| crystal | symmetry | theory | remark | result |
|---|---|---|---|---|
| Sc₃AgO | #140 | DFT-r2SCAN | - | unit cell volume 337.6 Å³; number of atoms in the cell 20 |
| Na2NiPd2Se4 | Fmmm | DFT-PBEsol | - | volume of the unit cell (Z = 4) 772.5 Å³; volume per atom 21.46 Å³ |
| PtPb2 | Fm-3m | DFT-r2SCAN | - | unit cell volume 308.3 Å³; number of formula units Z 4 |
| GaAlAs2 | P3m1 | GFN1-xTB (tight binding) | - | volume of the conventional unit cell 91.22 Å³; number of formula units Z 1 |
| Zr3NbIn2C2 | P3m1 | DFT-HSE06 | - | volume of the unit cell 140.0 Å³; number of formula units Z 1 |
| As₂SiO₅ | #36 | MACE-MPA-0 (machine-learned potential) | doubtful: it relaxed to a cell whose proportions differ from the given one's by over 8% | conventional cell volume 493.1 Å³; number of formula units Z 4 |
| Ga₃N₂Sb | #156 | MACE-MPA-0 (machine-learned potential) | - | volume of the unit cell 204.7 Å³; number of formula units Z 2 |
| PbFCl-type zirconium oxysulfide | - | DFT-r2SCAN | - | volume of the conventional unit cell 82.68 Å³; number of atoms in the cell 6; volume per atom 13.78 Å³ |
| Cu4Te5O12Cl4 | P4/n | r²SCAN+U | - | unit cell volume (Z = 2) 829.5 Å³; volume per atom 16.59 Å³ |
| KBaInAs2 | Ima2 | DFT-HSE06 | - | volume of the unit cell (20 atoms) 663.2 Å³; volume per atom 33.16 Å³ |
| CrMnCo4Al2 | R-3m | DFT-PBEsol | - | cell volume V (hexagonal axes) 268.1 Å³; number of atoms in the cell 24; volume per atom 11.17 Å³ |
| C₈H₇BrO₂Ru | #2 | rVV10 | - | volume of the conventional unit cell (38 atoms) 449.3 Å³; volume per atom 11.82 Å³ |
| Mg₄Al₃GaAs₄O₄ | #1 | DFT-PBEsol | - | volume of the unit cell 265.6 Å³; number of formula units Z 1; volume per atom 16.60 Å³ |
| Ag₂CdO₄ | #88 | DFT-r2SCAN | - | volume of the conventional unit cell (Z = 4) 346.1 Å³ |
| EuGeSi | #164 | DFT-r2SCAN | - | unit cell volume (6 atoms) 134.0 Å³ |
| LaAgSb₂ | #129 | PBEsol, at 300 K with vibrations, on the crystal relaxed again in that | - | cell volume 206.9 Å³; number of atoms in the cell 8 |